Calculated properties

vdW-DF-C09 run on ZnSn3O4 (space group Pmm2) finished: unit cell volume = 138.6 Å³, number of formula units Z = 1, volume per atom = 17.33 Å³
r2SCAN run on YSc2S3 (space group P63/mmc) finished: unit cell volume (12 atoms) = 226.9 Å³